Calculated properties

crystal, space group, functional, remark, result
cubic LuNi2Tl, Fm-3m, r2SCAN, -, net moment 0.00 μB/formula unit
tetragonal Na2CaHg, P4mm, r2SCAN+rVV10, -, net magnetisation 0.00 μB per formula unit
monoclinic Co3Pt2Ni3, Pm, PBE, another spin order may be lower, total magnetic moment per formula unit 7.81 μ_B
orthorhombic Li2Cr2SnO6, Cmce, r2SCAN+U, -, magnetic moment per formula unit 0.00 μB